Calculated properties

orthorhombic Ir1 La1 Pd1 [Imma] was studied in CHGNet 0.3.0 (machine-learned potential), where its unit cell volume (12 atoms) equals 238.0 Å³ and its volume per atom equals 19.83 Å³.
Within HSE06, orthorhombic Ag2 Ge1 Hg1 S2 Te2 [Fmm2] is found to have a unit cell volume of 892.2 Å³ and a number of formula units Z of 4.
orthorhombic Co2 Mn1 Si2 Tm1 [Pmn21] was studied in r2SCAN, where its unit cell volume equals 173.0 Å³, its number of atoms in the cell equals 12 and its volume per atom equals 14.42 Å³.
orthorhombic C1 Te1 Zn3 [Pmmm] was studied in PET-MAD-S 1.6 (machine-learned potential), where its unit cell volume (5 atoms) equals 86.69 Å³ and its volume per atom equals 17.34 Å³.
tetragonal Fe1 Ga1 Mn1 W1 [P-42m] was studied in MACE-MPA-0 (machine-learned potential), where its unit cell volume (16 atoms) equals 209.2 Å³.
cubic C1 Cd1 Ti3 [Pm-3m] was studied in PET-OMat-S (machine-learned potential), where its unit cell volume equals 76.40 Å³ and its number of atoms in the cell equals 5.
Within r2SCAN, tetragonal Ge1 O6 Sn2 [P42/mnm] is found to have a unit cell volume (18 atoms) of 200.0 Å³.
monoclinic Cd1 Cu2 S1 Se1 Sn1 Te2 [Cm] was studied in LDA, where its unit cell volume (16 atoms) equals 404.0 Å³.
Within HSE06+D3, triclinic H4 K5 N1 O6 [P1] is found to have a unit cell volume of 236.8 Å³ and a number of formula units Z of 1.
Within WC, orthorhombic Pb3 Se4 Sn1 [Pmm2] is found to have a unit cell volume of 228.1 Å³, a number of formula units Z of 1 and a volume per atom of 28.51 Å³.
Within r²SCAN+D3(BJ)-ATM, orthorhombic Ca1 Mg2 O4 Zn1 [Pmm2] is found to have a unit cell volume of 83.63 Å³ and a number of atoms in the cell of 8.
trigonal Bi2 Li3 Tb1 [P-3m1] was studied in PET-OMat-S (machine-learned potential), where its unit cell volume equals 138.1 Å³, its number of formula units Z equals 1 and its volume per atom equals 23.02 Å³.
cubic Cu1 Fe3 [Pm-3m] was studied in PBEsol, where its unit cell volume (Z = 1) equals 43.46 Å³.
Within r2SCAN, orthorhombic ordered Ba1.5Sr0.5ZrS2Te2 [Amm2] is found to have a unit cell volume (28 atoms) of 880.3 Å³.
Mg4Zn2STe5 [P3m1] was studied in LDA, where its unit cell volume equals 280.7 Å³ and its number of atoms in the cell equals 12.
monoclinic Pr1 S6 Y3 [P21/m] was studied in r2SCAN, where its unit cell volume (20 atoms) equals 478.6 Å³.
rhombohedral Ba2 Bi4 C6 Zr9 [R-3] was studied in r2SCAN, where its unit cell volume (hexagonal axes, 63 atoms) equals 1351 Å³.
tetragonal neodymium cuprate [I4/mmm] was studied in PBEsol, where its unit cell volume (14 atoms) equals 178.3 Å³.
Within PBE+D3(BJ), MoNbS4 [P-6m2] is found to have a unit cell volume (Z = 1) of 107.5 Å³.
tetragonal Ag3 Cu1 Te8 Tl4 [P-4] was studied in PBEsol, where its unit cell volume (Z = 1) equals 531.6 Å³.
NbW2HfSe8 [Pmm2] was studied in rev-vdW-DF2, where its unit cell volume equals 261.9 Å³ and its number of formula units Z equals 1.
tetragonal Al1 Ta4 W5 [P4/mmm] was studied in PBEsol, where its unit cell volume equals 162.9 Å³ and its number of atoms in the cell equals 10.
cubic Ag1 Ba1 F3 [Pm-3m] was studied in PBEsol, where its unit cell volume equals 90.45 Å³ and its number of formula units Z equals 1.
Within PET-OMat-S (machine-learned potential), trigonal Mo1 Se2 Ti1 [P-3m1] is found to have a unit cell volume of 67.72 Å³, a number of formula units Z of 1 and a volume per atom of 16.93 Å³.